First-principles data

Calculations on Sc3BN [Cmcm, #63] with DFT-r2SCAN yield a conventional cell volume (Z = 4) of 293.8 Å³.
With vdW-DF-cx, we obtain for CdSn2SSe2 [P3m1, #156] a conventional cell volume of 149.1 Å³, a number of formula units Z of 1 and a volume per atom of 24.84 Å³.
With DFT-r2SCAN, we obtain for NaHfPO5 [C2/c, #15] (remark: doubtful: two programs disagree under PBEsol) a unit cell volume (32 atoms) of 399.8 Å³ and a volume per atom of 12.49 Å³.
Calculations on nickel trialuminide [I4/mmm, #139] with BLYP yield a conventional cell volume (8 atoms) of 118.4 Å³.
With DFT-r2SCAN, we obtain for the Li-Pd compound LiPd2 [R-3m, #166] a cell volume (hexagonal axes, 9 atoms) of 127.5 Å³.
Calculations on In2Ga3AlSb5As [Cm, #8] with PET-OMat-S (machine-learned potential) yield a cell volume V (24 atoms) of 745.7 Å³.
With MACE-MPA-0 (machine-learned potential), we obtain for the Cu-Pt compound Cu3Pt [Imm2, #44] a volume of the conventional unit cell of 104.4 Å³ and a number of formula units Z of 2.
With r2SCAN+rVV10, we obtain for ordered Sn0.8Ge0.2Te0.8Se0.2 [R3m, #160] a cell volume V (hexagonal axes, 30 atoms) of 899.7 Å³.
With PBE+D3(BJ), we obtain for TiSn2S3Se3 [R3] a unit cell volume (hexagonal axes, 27 atoms) of 622.8 Å³.
With DFT-r2SCAN, we obtain for Ba4Sr5Mn8TiO27 [R3m, #160] a volume of the unit cell (hexagonal axes, Z = 3) of 1733 Å³.
Calculations on the rubidium tungsten sulfide Rb3WS4 [I-43m, #217] with DFT-PBEsol yield a volume of the unit cell (Z = 2) of 495.2 Å³.
With DFT-r2SCAN, we obtain for the Hf-Ru compound Hf3Ru [Immm, #71] a unit cell volume (8 atoms) of 155.6 Å³.
Calculations on the rubidium lanthanum lead oxide RbLaPb2O6 [P4/mmm, #123] with MACE-MPA-0 (machine-learned potential) yield a volume of the unit cell (Z = 1) of 157.4 Å³.
Calculations on MgIr2O6 [P321] with DFT-r2SCAN yield a cell volume (27 atoms) of 275.1 Å³.
With rVV10, we obtain for nickel(II) telluride [R-3m, #166] a volume of the unit cell (hexagonal axes) of 266.6 Å³ and a number of atoms in the cell of 12.
With DFT-r2SCAN, we obtain for Ta6PdPo [Cmcm, #63] a unit cell volume of 636.5 Å³ and a number of formula units Z of 4.